[r²SCAN] HfFe4Sb in F-43m, cubic: mean Bader basin volume (Hf) = 13.9 Å³, mean Bader basin volume (Fe) = 13.0 Å³, mean Bader basin volume (Sb) = 21.4 Å³
[r²SCAN] CoIr4 in I4/m, tetragonal: formation energy = 0.01 eV/atom
[r²SCAN+rVV10] CsGaUS4 in P21/m, monoclinic: energy above hull = 41 meV/atom, cohesive energy = 4.62 eV/atom, density = 5.02 g/cm³, formation energy with spin-orbit coupling = -1.452 eV/atom
[HSE06+D3(BJ)] TiMo2Se6 in P3m1: calculated band gap = 0.00 eV
[r²SCAN] SrCa2N2 in P-3m1, trigonal: calculated smallest direct gap = 2.226 eV
[r²SCAN+rVV10 shifted to the HSE06 gap] tin(II) hydroxide chloride (Sn(OH)Cl) in C2/m, monoclinic: onset of direct absorption at 1 per μm = 3.31 eV, calculated onset above band gap = 0.06 eV, onset of direct absorption at 10 per μm = 3.91 eV, direct absorption at 589 nm = 0.00 per μm, efficiency of an ideal solar cell 0.5 μm thick by direct absorption = 2.1 %
[r²SCAN+U] TiTa2O6 in C2/m, monoclinic: bulk modulus = 237 GPa
[r²SCAN + SOC] HgCd2SeS2 in Cmc21, orthorhombic (remark: The undoped crystal's own electrons and holes change the coefficient by 10 μV/K or more up to 10¹⁸ per cm³ at 900 K, and the second set's often at heavier doping and lower temperature too. Those values hang on the gap, and on giving electrons and holes the same relaxation time. r2SCAN usually makes a gap too narrow. HSE06 gives these bands a gap of 1.34 eV): undoped conductivity over relaxation time (600 K) = 0.0014 ×10¹⁸ per Ω m s, undoped conductivity over relaxation time (900 K) = 0.039 ×10¹⁸ per Ω m s
[r²SCAN, harmonic] Sm2GeO5 in P21/c, monoclinic: lowest optical phonon at Γ (negative if imaginary) by r2SCAN = 61 cm⁻¹, highest phonon at Γ without the LO shift by r2SCAN = 848 cm⁻¹, lowest phonon among the waves that double the cell (negative if imaginary) by r2SCAN = 39 cm⁻¹, most imaginary phonon (negative, or 0 if there is none) by r2SCAN = 0 cm⁻¹, top of the phonon spectrum by r2SCAN = 866 cm⁻¹, mean phonon frequency by r2SCAN = 342 cm⁻¹
[PBEsol] ordered NiGe0.5Si0.5 in P4/nmm, tetragonal: volume = 12.1 Å³/atom
[r²SCAN] Sc2MgIr5B2 in P4/mbm, tetragonal: formation energy = -0.85 eV/atom
[r²SCAN] BaSeO3 in Cc: hydrostatic piezoelectric coefficient = 27.5 pC/N, largest piezoelectric shear coefficient = 147.7 pC/N, largest coupling of a shear thickness vibration = 28.7 %
[r²SCAN with HSE06 band edges] RhSi/Si(001), with H segregated at the interface (remark: this method failed its lab check): electron barrier = 0.67 eV, hole barrier = 0.45 eV
[r²SCAN+U] MgCo2(PO4)2F2 in P-1, triclinic: electrons per atom (filled shells, F 2p) = 5.7, band centre from the valence band top (filled shells, F 2p) = -3.92 eV
[r²SCAN and HSE06] SrCoOSe in P63mc, hexagonal: highest polar longitudinal frequency = 648 cm-1
[r²SCAN+rVV10] Pb3Bi2S6 in C2/m, at 300 K: median free path (heat carriers) = 6.4 nm, median speed (heat carriers) = 1.3 km/s, median lifetime (heat carriers) = 5.5 ps
[r²SCAN+rVV10] C11H8N4O7 in P-1: electron density of states mass = 5.3 m_e, effective density of conduction states at 300 K = 3.1e+20 per cm³, distance to the next conduction band = 0.05 eV, hole mass = 5.7 m_e, hole density of states mass = 7.9 m_e, effective density of valence states at 300 K = 5.5e+20 per cm³
[r²SCAN] WFePt4 in P4/mmm: calculated band gap = 0.00 eV
[HSE06] Sc2InSb in R-3m, rhombohedral: elastic constant C13 = 47.10 GPa, elastic constant C33 = 104.2 GPa, elastic constant C44 = 47.56 GPa, Poisson's ratio (Hill average) = 0.294, longitudinal speed of sound in a polycrystal = 4.331 km/s, transverse speed of sound in a polycrystal = 2.338 km/s
[r²SCAN] zinc azide (Zn(N3)2) in C2, monoclinic: volume = 14.1 Å³/atom
[r²SCAN] Zr6CoRh in I4/mmm: field gradient Vzz (Co) = -3.32 ×10²¹ V/m², field gradient's asymmetry (Co) = 0.00, quadrupole coupling size (Co) = 33.7 MHz, highest NQR line (Co) = 7.23 MHz, field gradient Vzz (Rh) = 1.75 ×10²¹ V/m², field gradient's asymmetry (Rh) = 0.00
[HSE06, on the structure from r²SCAN, of the electrons alone, at long wavelengths] Ba3NiO4 in R3c, rhombohedral: birefringence = 0.069, refractive index = 1.979
[HSE06] Mg7Mn(O2)8 in R-3, rhombohedral: calculated band gap = 4.34 eV
[r²SCAN] Pd2ZrGe in Cmcm, orthorhombic: electrons per atom (filled shells, Ge 4p) = 3.0, band centre from the Fermi level (filled shells, Ge 4p) = -3.86 eV
[r²SCAN] ScCoAl2 in Pnma: electrons per atom (filled shells, Sc 3d) = 1.9, band centre from the Fermi level (filled shells, Sc 3d) = -2.04 eV, electrons per atom (filled shells, Co 3d) = 8.1, band centre from the Fermi level (filled shells, Co 3d) = -1.74 eV, electrons per atom (filled shells, Al 3p) = 2.4, band centre from the Fermi level (filled shells, Al 3p) = -3.23 eV
[r²SCAN] YbLuRh4 in F-43m, cubic: states at the Fermi level = 1.40 per eV per atom
[r²SCAN+rVV10 with HSE06 band edges] strontium trisulfide (SrS3) in Aea2, orthorhombic, As_S, Wyckoff position 4a at (0, 0, 0.46), chemical potentials most favourable to the defect (remark: further charges may be stable): formation energy with Fermi level in mid gap = 0.61 eV
[r²SCAN+rVV10] Sr5YS6 in C2/m, monoclinic: mean Bader basin volume (Sr) = 18.7 Å³, mean Bader basin volume (Y) = 15.6 Å³, mean Bader basin volume (S) = 33.4 Å³
[GW (G0W0@r²SCAN)] Al2SnO5 in Cmcm, orthorhombic: calculated band gap = 6.20 eV
[the study of doping limits (r²SCAN, against HSE06's band edges)] AlSiCN in Pmc21, orthorhombic: p-type doping limit above the valence-band top = 0.42 eV, n-type doping limit below the conduction-band bottom = 0.662 eV
[r²SCAN] Mn2FeSe4 in C2/m, monoclinic: nearest neighbours (Fe–Se) = 2.53 Å, nearest neighbours (Mn–Se) = 2.54 Å
[r²SCAN+U] Ba2NiUO6 in Fm-3m, cubic: formation energy = -2.94 eV/atom